Simulation summary

* Ir3PtSi4Zr2 (P-4m2, No. 115): AM05 unit cell volume (Z = 1) 155.5 Å³
* Na2ZrTeS2 (C2/m): r²SCAN unit cell volume 591.8 Å³, number of atoms in the cell 24, volume per atom 24.66 Å³